First-principles data

Pd₈Te₂Se in C2/m by DFT-r2SCAN → computed band gap with spin-orbit coupling 0.00 eV
KYSSe in R3m by PET-OMAD-S+D3(BJ) (machine-learned potential) → lowest optical phonon at the zone centre (negative if imaginary) 115.6 cm⁻¹
Rh₄AlSi₃ in R3 by DFT-r2SCAN → superconducting gap 0.90 meV, gap spread 41 %, London penetration depth 84 nm, coherence length 38 nm, Sommerfeld coefficient with phonon enhancement 20 mJ/(K² mol of formula units), states of both spins at Fermi level 0.61 per eV per atom
YLa₂Al₂ in Cmmm by vdW-DF-C09 → formation energy -0.19 eV per atom
Ba₂PbYbO₆ in P1̄ by DFT-r2SCAN → energy above hull 19 meV/atom, cohesive energy 5.01 eV/atom, density 8.01 g/cm³, formation energy with spin-orbit coupling -2.414 eV/atom
rhombohedral Sb₂Te₃(0001)/zircon-type TbAsO₄(100) by r²SCAN+rVV10 with HSE06 band edges (remark: 4f levels left out) → valence offset (film less substrate) 4.26 eV, conduction offset (film less substrate) -1.53 eV
Y₂PdPt₃Al₄ in P4̄m2 by DFT-r2SCAN → bulk modulus 131 GPa
TmYCr₂O₈ in F222 by r²SCAN+U → hole mass (along a) 2.7 m_e, hole mass (along b) 8.6 m_e, hole mass (along c) 9.7 m_e
Pt₃Te₂ in R32, (101̄1) slab, d_slab = 14.1 Å by DFT-r2SCAN → mean distance to the nearest neighbour 2.638 Å, distance between the film's outermost nuclei 12.17 Å, shortest distance between two atoms 2.618 Å
C₁₀H₁₃ClN₄O in Cc by r²SCAN+rVV10 → field gradient Vzz (O) -15.8 ×10²¹ V/m², field gradient's asymmetry (O) 0.06, quadrupole coupling size (O) 9.79 MHz, highest NQR line (O) 2.94 MHz, field gradient Vzz (Cl) 33.6 ×10²¹ V/m², field gradient's asymmetry (Cl) 0.20
Nd6Si4S17 in P-1 by DFT-HSE06 (remark: 4f levels left out) → computed band gap 3.43 eV
MgNi₂Sn in Fm3̄m, (111) slab, terminated by Mg over Ni by DFT-r2SCAN → work function 3.31 eV
Ca2NiCoN2 in Pmmm, double counting: fixed, bands: r2scan, kelvin: 600 by r²SCAN+DMFT at 600 K with a fixed double counting → magnetic ions' share of the states at the poorer edge of the gap by DMFT, taken as 0 if there is no gap or a wide band sets it 0.00 %
sodium tetrahydridogallate (NaGaH₄) in Cmcm by DFT-r2SCAN → energy above hull 0.0 meV/atom, cohesive energy 2.37 eV/atom, density 2.06 g/cm³
Ca₄Pd₂Au in R3̄m by DFT-PBEsol → volume 24.5 Å³ per atom
Rh2CrGa in I4/mmm by DFT-r2SCAN → log moment slope with log volume 1.06, hydrostatic bulk modulus 206 GPa
Ac5Os2O12 in C2/m, 189Os Mössbauer spectrum by DFT-r2SCAN → isomer shift against a source of ¹⁸⁹Ir (Os) 0.56 mm/s
Ba₃Pd₄Zn₄ in I4̄3m, (001) slab, d_slab = 7.9 Å by DFT-PBEsol → surface energy 0.92 J/m²
Rb2CuF5 in P4/mmm by DFT-HSE06 (remark: not the ground state) → magnetic moment 0.25 μB per atom
TlSH in Cmcm by r²SCAN shifted to the HSE06 gap → computed onset above band gap 0.54 eV, onset of direct absorption at 10 per μm 2.99 eV, direct absorption at 589 nm 1.3 per μm, efficiency of an ideal solar cell 0.5 μm thick by direct absorption 16.9 %
Ba₂Ti₂O₅ in Pmmm by MACE-MPA-0 (machine-learned potential) → formation energy -2.98 eV per atom
NbNi9Ge2 in P4/mmm by DFT-r2SCAN → mean Bader basin volume (Nb) 11.9 Å³, mean Bader basin volume (Ni) 11.0 Å³, mean Bader basin volume (Ge) 12.7 Å³
Ca₄MnFe₃Si₁₀O₃₀ in P1 by r²SCAN+U → volume 11.6 Å³ per atom
HgS in C2 by DFT-r2SCAN → computed band gap 1.74 eV; vs measured: HgS (P3121): band gap = 2.0 eV (red form)